Computed values

Calculations on NiOsO4 in Cmmm with phonons alone in PBEsol, with the spins held in order, at 300 K yield an electron-phonon resistivity ρ_e-ph at room temperature of 45.15 μΩ cm and a phonon-limited electron mean free path at room temperature of 5.6 nm.